Calculated properties

| Compound | Symmetry | Theory | Remark | Magnetic moment [μB/atom] |
|---|---|---|---|---|
| Sc$_3$ZrCu$_2$ | P4mm, No. 99 | DFT (r2SCAN) | - | 0.25 |
| BaCu$_3$Ti$_4$O$_{12}$ | Im-3, No. 204 | r2SCAN+U | - | 0.00 |
| MoCr4 | I4/m | DFT (r2SCAN) | - | 0.00 |
| O'3-NaNiO$_2$ | - | DFT (r2SCAN) | the magnetic order is undecided | 0.25 |